Computed values

Task: estimate the r²SCAN result for La3Mg7Ge4 in C2/m.
Answer: elastic constant C11 125 GPa, elastic constant C12 30.8 GPa, elastic constant C13 23.1 GPa, elastic constant C22 115 GPa, elastic constant C23 41.6 GPa and elastic constant C33 89.4 GPa

Task: estimate the r²SCAN result for Mg14HfZr in Pm.
Answer: elastic constant C11 102 GPa, elastic constant C12 19.0 GPa, elastic constant C13 17.0 GPa, elastic constant C22 96.1 GPa, elastic constant C23 26.3 GPa and elastic constant C33 96.3 GPa

Q: What does r2SCAN+U give for Mo2O5 in I-4?
A: The elastic constant C11 is 239 GPa, the elastic constant C12 is 108 GPa, the elastic constant C13 is 82.6 GPa, the elastic constant C33 is 275 GPa, the elastic constant C44 is 36.7 GPa and the elastic constant C66 is 66.9 GPa.

Q: What does r²SCAN give for Zr3Ni2AuZn3 in P-62m?
A: The elastic constant C11 is 226 GPa, the elastic constant C12 is 95.2 GPa, the elastic constant C13 is 116 GPa, the elastic constant C33 is 175 GPa and the elastic constant C44 is 72.1 GPa.

Q: What does r²SCAN give for La2Rh5Cu5 in Pmmm?
A: The elastic constant C44 is 50.7 GPa, the elastic constant C55 is 49.7 GPa and the elastic constant C66 is 67.3 GPa.

Q: What does r²SCAN give for CuRhSe4 in P2/m?
A: The elastic constant C11 is 85.9 GPa, the elastic constant C12 is 41.3 GPa, the elastic constant C13 is 12.8 GPa, the elastic constant C22 is 150 GPa, the elastic constant C23 is 33.1 GPa and the elastic constant C33 is 75.9 GPa.

Q: What does r²SCAN give for Fe7Sn8 in P2/m?
A: The elastic constant C44 is 53.6 GPa, the elastic constant C55 is 55.5 GPa, the elastic constant C66 is 50.3 GPa, the elastic constant C15 is 1.0 GPa, the elastic constant C25 is -22.6 GPa and the elastic constant C35 is 2.9 GPa.

Q: What does r²SCAN give for LaAu3Si2 in C2/m?
A: The elastic constant C46 is 10.5 GPa.

Task: estimate the r2SCAN+rVV10 result for C6H8N10O10 in P-1.
Answer: elastic constant C45 3.5 GPa, elastic constant C46 -5.2 GPa and elastic constant C56 -6.8 GPa

Q: What does r²SCAN give for CaPtO3 in Cmcm?
A: The elastic constant C11 is 373 GPa, the elastic constant C12 is 102 GPa, the elastic constant C13 is 69.2 GPa, the elastic constant C22 is 230 GPa, the elastic constant C23 is 130 GPa and the elastic constant C33 is 336 GPa.

Task: estimate the r²SCAN result for GdAg2 in I4/mmm.
Answer: elastic constant C11 95.8 GPa, elastic constant C12 66.7 GPa, elastic constant C13 65.3 GPa, elastic constant C33 130 GPa, elastic constant C44 28.2 GPa and elastic constant C66 58.2 GPa

Q: What does r2SCAN+rVV10 give for La4InTe2Se in P2/m?
A: The elastic constant C46 is 22.4 GPa.

Q: What does r²SCAN give for Sr2MoO5 in P1?
A: The elastic constant C44 is 32.1 GPa, the elastic constant C55 is 27.3 GPa, the elastic constant C66 is 51.5 GPa, the elastic constant C14 is 0.0 GPa, the elastic constant C15 is 0.7 GPa and the elastic constant C16 is 1.1 GPa.

Task: estimate the r²SCAN result for NdAuGe in P6_3mc.
Answer: elastic constant C11 182 GPa, elastic constant C12 78.2 GPa, elastic constant C13 67.0 GPa, elastic constant C33 93.5 GPa and elastic constant C44 49.2 GPa

Q: What does r²SCAN give for Pd2PtAl2 in Cmc2_1 (remark: elastically unstable)?
A: The elastic constant C11 is 259 GPa, the elastic constant C12 is 126 GPa, the elastic constant C13 is 146 GPa, the elastic constant C22 is 249 GPa, the elastic constant C23 is 98.1 GPa and the elastic constant C33 is 246 GPa.

Q: What does r2SCAN+U give for VO2 in P2_1/c?
A: The elastic constant C44 is 114 GPa, the elastic constant C55 is 101 GPa, the elastic constant C66 is 105 GPa, the elastic constant C15 is 0.5 GPa, the elastic constant C25 is 1.5 GPa and the elastic constant C35 is 6.2 GPa.

Task: estimate the r2SCAN+rVV10 result for La3P2Se in P-3m1.
Answer: elastic constant C11 135 GPa, elastic constant C12 41.4 GPa, elastic constant C13 55.8 GPa, elastic constant C33 117 GPa, elastic constant C44 60.8 GPa and elastic constant C14 21.4 GPa

Q: What does r²SCAN give for ZrPd2 in I4/mmm?
A: The elastic constant C11 is 181 GPa, the elastic constant C12 is 179 GPa, the elastic constant C13 is 118 GPa, the elastic constant C33 is 264 GPa, the elastic constant C44 is 57.8 GPa and the elastic constant C66 is 94.0 GPa.

Q: What does r²SCAN give for CaLaIn2 in Fm-3m?
A: The elastic constant C11 is 57.8 GPa, the elastic constant C12 is 39.0 GPa and the elastic constant C44 is 39.9 GPa.

Task: estimate the r2SCAN+rVV10 result for V3WSe8 in Cm.
Answer: elastic constant C46 -9.4 GPa

Q: What does r²SCAN give for TaV6Mo2 in C2/m?
A: The elastic constant C44 is 36.3 GPa, the elastic constant C55 is 53.2 GPa, the elastic constant C66 is 38.9 GPa, the elastic constant C15 is 26.9 GPa, the elastic constant C25 is 2.3 GPa and the elastic constant C35 is -21.4 GPa.

Task: estimate the r2SCAN+U result for LaCoTeO6 in P312.
Answer: elastic constant C11 273 GPa, elastic constant C12 127 GPa, elastic constant C13 103 GPa, elastic constant C33 208 GPa, elastic constant C44 62.5 GPa and elastic constant C15 -26.6 GPa

Task: estimate the r²SCAN result for Sc6PN2S3 in C2/m.
Answer: elastic constant C44 112 GPa, elastic constant C55 86.0 GPa, elastic constant C66 83.2 GPa, elastic constant C15 12.7 GPa, elastic constant C25 -6.2 GPa and elastic constant C35 -1.8 GPa

Q: What does r²SCAN give for BaSrGe3 in Cmcm?
A: The elastic constant C11 is 80.0 GPa, the elastic constant C12 is 30.2 GPa, the elastic constant C13 is 29.8 GPa, the elastic constant C22 is 36.2 GPa, the elastic constant C23 is 29.3 GPa and the elastic constant C33 is 76.2 GPa.